| compound | theory | result |
|---|---|---|
| Mg$_{0.375}$Cd$_{0.625}$S/Mg$_{0.1875}$Zn$_{0.8125}$Se heterostructure, pseudomorphic on ZnSe(001) | HSE06 + SOC | conduction band offset ΔE$_c$ (positive if lower in Mg0.375Cd0.625S) 0.422 eV; valence band offset ΔE$_v$ (positive if lower in Mg0.1875Zn0.8125Se) -0.759 eV; calculated energy gap of Mg0.375Cd0.625S 2.826 eV; calculated energy gap of Mg0.1875Zn0.8125Se 2.490 eV |
| In0.125Al0.25Ga0.625As/GaAs0.625Sb0.375 on GaAs0.625Sb0.375(110) | HSE06 + SOC | conduction band offset ΔE$_c$ (positive if lower in In$_{0.125}$Al$_{0.25}$Ga$_{0.625}$As) 0.106 eV; valence band offset ΔE$_v$ (positive if lower in GaAs$_{0.625}$Sb$_{0.375}$) -0.422 eV; calculated energy gap of In$_{0.125}$Al$_{0.25}$Ga$_{0.625}$As 1.07 eV; calculated energy gap of GaAs$_{0.625}$Sb$_{0.375}$ 0.757 eV |